Calculated properties

monoclinic Cr2SeS2 [C2/m] was studied in r²SCAN+rVV10, where its net moment equals 0.00 μB per formula unit.